r²SCAN run on La2Cu2O5 in Pbam finished: cell volume V = 222.4 Å³, number of formula units Z = 2, volume per atom = 12.35 Å³
PBEsol run on D019 WIr3 in P63/mmc finished: cell volume = 114.3 Å³, number of formula units Z = 2
GAM run on Au₂Ga₂S₃Se in C2, No. 5 finished: unit cell volume (16 atoms) = 398.7 Å³
HSE06 run on KLaSnSe₃ in Pnma, No. 62 finished: unit cell volume = 772.1 Å³, number of atoms in the cell = 24, volume per atom = 32.17 Å³
LDA run on CoAgBi₆ in R3̄, No. 148 finished: unit cell volume (hexagonal axes) = 635.2 Å³, number of formula units Z = 3
r2SCAN+D3(BJ) run on TaNbCSe₂ in P3m1, No. 156 finished: unit cell volume (Z = 1) = 85.90 Å³, volume per atom = 17.18 Å³
HSE06 run on SrMgGe₂O₆ in C2/c, No. 15 finished: unit-cell volume (Z = 4) = 503.2 Å³
r2SCAN+U run on NiCo₂AsO₆ in R3, No. 146 finished: volume of the unit cell (hexagonal axes, Z = 3) = 285.0 Å³
RPBE run on NaCl-type SrTe finished: volume of the conventional unit cell (8 atoms) = 316.7 Å³
r²SCAN run on RbNa₂NiO₂ in I4/mmm, No. 139 finished: volume of the conventional unit cell (12 atoms) = 202.0 Å³
PBEsol run on LiAgPb2Te2F2 in P-4m2 finished: unit-cell volume = 172.6 Å³, number of atoms in the cell = 8
PBE run on Sn3GeS6Se2 in C2/m finished: volume of the unit cell (24 atoms) = 590.7 Å³
PET-OMat-S (machine-learned potential) run on Ga₄Al₄N₅As₃ in P3m1, No. 156 finished: conventional cell volume = 240.2 Å³, number of atoms in the cell = 16, volume per atom = 15.01 Å³
HSE06 run on CuAgCdSiTe4 in I-4 finished: unit cell volume = 478.2 Å³, number of formula units Z = 2
PBEsol run on CrReO6 in P4mm finished: volume of the unit cell (8 atoms) = 101.4 Å³
MACE-MPA-0 (machine-learned potential) run on Sc₂GeTe in P6₃/mmc, No. 194 finished: unit cell volume (8 atoms) = 187.2 Å³, volume per atom = 23.40 Å³
LDA run on Sn₃GeSe₄ in P4/mmm, No. 123 finished: unit cell volume = 196.0 Å³, number of atoms in the cell = 8, volume per atom = 24.50 Å³
PBE run on Sr₂Bi in I4/mmm, No. 139 finished: unit cell volume = 479.5 Å³, number of formula units Z = 4
PET-OMAD-S (machine-learned potential) run on rutile SnO₂ finished: cell volume V = 73.08 Å³, number of formula units Z = 2
PBEsol run on Cs2ReFBr5 in I4mm (remark: not the ground state) finished: unit-cell volume (Z = 2) = 589.5 Å³
PBEsol run on Hf₃ZrPt₄Pd₈ in I4/mmm, No. 139 finished: unit cell volume = 498.8 Å³, number of formula units Z = 2, volume per atom = 15.59 Å³
PBEsol run on CuCoP in P4/nmm finished: cell volume (Z = 2) = 69.27 Å³
PBE run on Cs₆OBr₄ in R3̄c, No. 167 finished: cell volume (hexagonal axes) = 3012 Å³, number of atoms in the cell = 66, volume per atom = 45.64 Å³
r²SCAN run on Co6Ge2B in Amm2 finished: volume of the unit cell = 192.4 Å³, number of atoms in the cell = 18
optPBE-vdW run on Ti₃C in Cmmm, No. 65 finished: unit cell volume (Z = 2) = 117.2 Å³
r²SCAN run on Nb₂V₅Cu₃ in P3̄m1, No. 164 finished: unit cell volume (40 atoms) = 563.6 Å³
vdW-DF3-opt2 run on Cs₂Rb₂AuBr₂Cl in P2/m, No. 10 finished: unit-cell volume = 338.7 Å³, number of formula units Z = 1, volume per atom = 42.34 Å³
PET-OMAD-S (machine-learned potential) run on Ge₂InSb₃Te₄Se₄ in Cm, No. 8 finished: conventional cell volume (28 atoms) = 783.3 Å³
r²SCAN run on Mg₅Pd₄Sn in P4/mmm, No. 123 finished: conventional cell volume (Z = 1) = 172.3 Å³
r2SCAN+rVV10 run on Ge₄SeF₆ in R3, No. 146 finished: conventional cell volume (hexagonal axes) = 573.2 Å³, number of atoms in the cell = 33, volume per atom = 17.37 Å³
PET-OMat-S (machine-learned potential) run on Lu₃CoO in R3̄c, No. 167 finished: conventional cell volume (hexagonal axes, Z = 6) = 559.0 Å³
r2SCANh run on TaNbO2N2 in Pc finished: conventional cell volume (12 atoms) = 127.3 Å³